Boltzmann equation in r²SCAN+rVV10, with S's mass set to 79 gives Mg3ZnS4 [Pmn2_1] (temperature: 300, mass of: S, mass: 79.0) a share of κ_lat due to interband phonon tunnelling at 300 K (r2SCAN, Boltzmann equation, mass substitution on one element) of 0.93 %, a 4-phonon to total scattering rate ratio τ_4ph⁻¹/τ_tot⁻¹ for heat-carrying modes with one element's mass rescaled (phonon BTE, r2SCAN, 300 K) of 14.3 %, a mean free path above which phonons carry half of the heat at 300 K (Boltzmann transport equation, r²SCAN, altered mass for one element) of 104.2 nm, a lattice thermal conductivity along the a axis at 300 K from the Boltzmann transport equation in r2SCAN with the atomic mass of one element changed of 16.03 W/m-K, a b-direction κph at 300 K from the Peierls–Boltzmann equation at the r²SCAN level, with one element assigned a different atomic mass of 15.48 W/m-K and a phonon thermal conductivity in the c direction at 300 K from the BTE with r2SCAN force constants and one element assigned a different mass of 16.89 W/m-K. Boltzmann equation in r²SCAN, with O's mass set to 64 predicts that BaAuO2 [C2/m] (temperature: 300, mass of: O, mass: 64.0) has a share of κ_lat due to interband phonon tunnelling at 300 K (r2SCAN, Boltzmann equation, mass substitution on one element) of 7.78 %, a 4-phonon to total scattering rate ratio τ_4ph⁻¹/τ_tot⁻¹ for heat-carrying modes with one element's mass rescaled (phonon BTE, r2SCAN, 300 K) of 10.4 %, a mean free path above which phonons carry half of the heat at 300 K (Boltzmann transport equation, r²SCAN, altered mass for one element) of 8.9 nm, a lattice thermal conductivity along the a axis at 300 K from the Boltzmann transport equation in r2SCAN with the atomic mass of one element changed of 3.54 W/m-K, a b-direction κph at 300 K from the Peierls–Boltzmann equation at the r²SCAN level, with one element assigned a different atomic mass of 1.79 W/m-K and a phonon thermal conductivity in the c direction at 300 K from the BTE with r2SCAN force constants and one element assigned a different mass of 1.97 W/m-K.